We ran r2SCAN on Zr₂RhAu₃ (P4mm) and found that its mean Bader charge (Zr) is 1.80 e, its mean Bader charge (Rh) is -0.86 e and its mean Bader charge (Au) is -0.91 e.